Computed values

Ca3W2N6 [I4/mmm] | r²SCAN | D(E) averaged from about 0.4 eV below to about 0.4 eV above E_F: 0.078 states/eV per atom | arithmetic mean of the Voigt and Reuss shear moduli: 67.30 GPa | VRH-averaged elastic modulus E: 175.9 GPa | elastic stiffness c11: 270.9 GPa | elastic stiffness c12: 155.9 GPa | elastic stiffness c13: 81.35 GPa
PdAu3Sb4 [P-3m1] | r²SCAN | volume: 23.0 Å³/atom